Calculated properties

r2SCAN+rVV10 run on SnAu2BaSe4 (C222_1) finished: elastic constant (C44) = 9.1 GPa, elastic constant (C55) = 19.8 GPa, elastic constant (C66) = 16.0 GPa
r2SCAN+rVV10 run on Au2La3As4 (C2/m) finished: elastic constant (C55) = 32.5 GPa, elastic constant (C66) = 27.1 GPa, elastic constant (C15) = -7.2 GPa, elastic constant (C25) = -5.6 GPa, elastic constant (C35) = -9.8 GPa
DFT-r2SCAN run on In2Ag3 (P-3m1) finished: elastic constant (C11) = 98.2 GPa, elastic constant (C12) = 69.7 GPa, elastic constant (C13) = 45.8 GPa, elastic constant (C33) = 160 GPa, elastic constant (C44) = 26.8 GPa, elastic constant (C14) = -9.1 GPa
DFT-r2SCAN run on BiSnPd2 (Pmmn) finished: elastic constant (C11) = 126 GPa, elastic constant (C12) = 95.5 GPa, elastic constant (C13) = 96.0 GPa, elastic constant (C22) = 140 GPa, elastic constant (C23) = 96.1 GPa, elastic constant (C33) = 121 GPa
DFT-r2SCAN run on La5PtGe2 (Pbam) finished: elastic constant (C44) = 35.1 GPa, elastic constant (C55) = 31.3 GPa, elastic constant (C66) = 22.6 GPa
DFT-r2SCAN run on ZnAg4La (F-43m) finished: elastic constant (C11) = 106 GPa, elastic constant (C12) = 70.4 GPa, elastic constant (C44) = 29.1 GPa
DFT-r2SCAN run on Rb2Se2O7 (C2/c) finished: elastic constant (C46) = -2.2 GPa
DFT-r2SCAN run on Ba2Pt3O8 (C2/m) finished: elastic constant (C46) = -0.4 GPa